Calculated properties

r²SCAN+rVV10 predicts that Tl3PO4 (Imm2, No. 44) has an enthalpy of formation of -1.66 eV per atom.
DFT (r2SCAN) predicts that TiGe (P63/mmc, No. 194) has an enthalpy of formation of -0.24 eV per atom.
PBEsol+D3(BJ) predicts that wurtzite BP (P63mc, No. 186) has an enthalpy of formation of -0.44 eV per atom. When BP (phase not stated) is measured, the formation enthalpy is -27.6 kcal/mol (298 K, crystalline, fluorine bomb calorimetry).
DFT-PBEsol predicts that LaSn2Pb (P4/mmm, No. 123) has an enthalpy of formation of -0.60 eV per atom.
r²SCAN+rVV10 predicts that ordered LiI0.5Cl0.5 (Fd-3m, No. 227) has an enthalpy of formation of -1.69 eV per atom.
DFT-PBE predicts that ordered Mg2.5Hg0.5In1.5Al0.5 (R3m, No. 160) has an enthalpy of formation of -0.07 eV per atom.
r²SCAN+U+rVV10 gives Cs2CrBr4 (Cmce, No. 64) an enthalpy of formation of -1.63 eV per atom.
r²SCAN+D4 predicts that Li2Se (P63mc, No. 186) has an enthalpy of formation of -1.34 eV per atom. In the lab, Li2Se (Fm-3m) shows a formation enthalpy of -1.388 eV/atom.
DFT (r2SCAN) gives Cs2LiCo3F12 (R-3m, No. 166) an enthalpy of formation of -2.57 eV per atom.
LAK gives RuOs3Al4 (Im-3m) an enthalpy of formation of -0.56 eV per atom.
DFT-PBEsol gives Zr2NH (P3m1, No. 156) an enthalpy of formation of -1.30 eV per atom.
DFT (r2SCAN) gives Nb2O5 (Cmm2, No. 35) an enthalpy of formation of -2.87 eV per atom. Experimentally, Nb2O5 (α, P2/m) has a formation enthalpy of -1899.5 kJ/mol (298 K).